According to DFT-PBEsol, galena (PbS) (Fm-3m) has a unit cell volume (8 atoms) of 205.1 Å³.